Simulation summary

With r2SCAN, we obtain for Y₂AuSi₃ [Fddd] a magnetic moment per formula unit of 0.00 μB.